According to PET-OMat-S (machine-learned potential), Co2HfSi2 (Fmmm, no. 69) has a unit cell volume of 267.1 Å³ and a number of atoms in the cell of 20.
According to OFR2, ScTiCuGa (P4mm) has a unit cell volume of 64.10 Å³ and a number of formula units Z of 1.